Calculated properties

Q: What does r²SCAN+rVV10 give for BaTe3 (P-421m) (temperature: 300)?
A: The lattice contribution to the thermal conductivity at 300 K, maximized over direction (Boltzmann equation, r2SCAN functional) is 0.96 W m-1 K-1, the worst-direction phonon thermal conductivity k$_{ph}$ at 300 K (Boltzmann transport, r2SCAN) is 0.77 W m-1 K-1, the ratio of κ$_L$ in the most conductive direction to that in the least conductive at 300 K (Boltzmann transport, r²SCAN) is 1.25, the average LTC at 300 K excluding isotope scattering, from r2SCAN Boltzmann transport calculations is 0.84 W m-1 K-1, the mean relative phonon linewidth at 300 K (BTE, r2SCAN) is 2.8 % and the coherence fraction κ$_C$/(κ$_P$ + κ$_C$) at 300 K from r2SCAN BTE calculations is 10 %.

Q: What does DFT (r2SCAN) give for Na2InNpO6 (P21/c) (temperature: 300)?
A: The lattice contribution to the thermal conductivity at 300 K, maximized over direction (Boltzmann equation, r2SCAN functional) is 3.36 W m-1 K-1, the average LTC at 300 K excluding isotope scattering, from r2SCAN Boltzmann transport calculations is 3.25 W m-1 K-1, the Γ$_{4ph}$/Γ$_{total}$ of heat-carrying phonons at 300 K (r2SCAN, BTE) is 13 % and the phonon MFP at 50% of cumulative κ$_L$ at 300 K from the Boltzmann transport equation with r2SCAN is 11.1 nm.

Task: estimate the DFT (r2SCAN) result for Si3P2 (C2/m) (temperature: 300).
Answer: lattice contribution to the thermal conductivity at 300 K, maximized over direction (Boltzmann equation, r2SCAN functional) 75.29 W m-1 K-1, minimum over directions of the r2SCAN lattice thermal conductivity (LTC) at 300 K 8.29 W m-1 K-1, maximum-to-minimum directional phonon thermal conductivity ratio at 300 K from the r²SCAN functional 9.1, average LTC at 300 K excluding isotope scattering, from r2SCAN Boltzmann transport calculations 41.41 W m-1 K-1, mean phonon Γ/ω (r2SCAN, 300 K) 0.4 % and coherence fraction κ$_C$/(κ$_P$ + κ$_C$) at 300 K from r2SCAN BTE calculations 0.0 %

Task: estimate the DFT (r2SCAN) result for LuCo$_3$O$_6$ (Cmcm) (temperature: 300).
Answer: lattice contribution to the thermal conductivity at 300 K, maximized over direction (Boltzmann equation, r2SCAN functional) 47.93 W m-1 K-1, average LTC at 300 K excluding isotope scattering, from r2SCAN Boltzmann transport calculations 34.01 W m-1 K-1, Γ$_{4ph}$/Γ$_{total}$ of heat-carrying phonons at 300 K (r2SCAN, BTE) 2 % and phonon MFP at 50% of cumulative κ$_L$ at 300 K from the Boltzmann transport equation with r2SCAN 40.1 nm

Q: What does DFT (r2SCAN) give for CsBeB3N4 (P63/mmc) (temperature: 300)?
A: The lattice contribution to the thermal conductivity at 300 K, maximized over direction (Boltzmann equation, r2SCAN functional) is 24.12 W m-1 K-1, the average LTC at 300 K excluding isotope scattering, from r2SCAN Boltzmann transport calculations is 18.36 W m-1 K-1, the Γ$_{4ph}$/Γ$_{total}$ of heat-carrying phonons at 300 K (r2SCAN, BTE) is 10 % and the phonon MFP at 50% of cumulative κ$_L$ at 300 K from the Boltzmann transport equation with r2SCAN is 18.3 nm.

Q: What does r²SCAN+rVV10 give for CsBaBi (Pnma) (temperature: 300)?
A: The lattice contribution to the thermal conductivity at 300 K, maximized over direction (Boltzmann equation, r2SCAN functional) is 0.89 W m-1 K-1, the worst-direction phonon thermal conductivity k$_{ph}$ at 300 K (Boltzmann transport, r2SCAN) is 0.51 W m-1 K-1, the ratio of κ$_L$ in the most conductive direction to that in the least conductive at 300 K (Boltzmann transport, r²SCAN) is 1.73, the average LTC at 300 K excluding isotope scattering, from r2SCAN Boltzmann transport calculations is 0.70 W m-1 K-1, the mean relative phonon linewidth at 300 K (BTE, r2SCAN) is 2.0 % and the coherence fraction κ$_C$/(κ$_P$ + κ$_C$) at 300 K from r2SCAN BTE calculations is 9 %.

Q: What does DFT (r2SCAN) give for Ca$_2$ScTaO$_6$ (R3) (temperature: 300, grain: 20)?
A: The lattice contribution to the thermal conductivity at 300 K, maximized over direction (Boltzmann equation, r2SCAN functional) is 5.73 W m-1 K-1, the average LTC at 300 K excluding isotope scattering, from r2SCAN Boltzmann transport calculations is 5.50 W m-1 K-1, the Γ$_{4ph}$/Γ$_{total}$ of heat-carrying phonons at 300 K (r2SCAN, BTE) is 5 % and the phonon MFP at 50% of cumulative κ$_L$ at 300 K from the Boltzmann transport equation with r2SCAN is 47.0 nm.